At the DFT (r2SCAN) level, the W$_{5}$Si$_{3}$–Si(111) interface, with Ca segregation shows an interface energy of 1.16 J/m².

At the DFT (r2SCAN) level, the IrSn–6H-SiC(000-1) interface shows an interface energy of 1.24 J/m².

According to DFT (r2SCAN), the NiBi$_{2}$–AlGaN$_{2}$(0001) interface has an interface energy of 1.43 J/m².

According to DFT (r2SCAN), Ti5Si3 on Si(110), with segregated Hf has an interface energy of 0.22 J/m².

According to DFT (r2SCAN), Nb3Au on AlP(001) has an interface energy of 0.78 J/m².

At the DFT (r2SCAN) level, Er3Si5 on Si(111), with segregated O shows an interface energy of -1.36 J/m².

At the DFT (r2SCAN) level, the Ba–Ge(111) interface shows an interface energy of -1.54 J/m².

At the DFT (r2SCAN) level, the TiSi–Si(110) interface, with Mg segregation shows an interface energy of 1.35 J/m².

According to DFT (r2SCAN), the Er$_{3}$Si$_{5}$–Ge(110) interface has an interface energy of 0.15 J/m².

At the DFT (r2SCAN) level, the ErPt$_{2}$–3C-SiC(110) interface shows an interface energy of 1.62 J/m².

According to DFT (r2SCAN), the PdSi–InGaP$_{2}$(110) interface has an interface energy of 0.783 J/m².

According to DFT (r2SCAN), the ScRh–β-Ga$_{2}$O$_{3}$(-201) interface has an interface energy of -1.63 J/m².